r2SCAN run on Ru3ZnZr8 (P4/mmm, No. 123) (remark: the crystal is unstable) finished: energy released on H2 uptake = 2.12 eV per molecule